Simulation summary

rVV10 predicts that a sheet of Ta2Te2Se (C2/m) (1 layer) has a cleavage energy of 0.5 J/m2.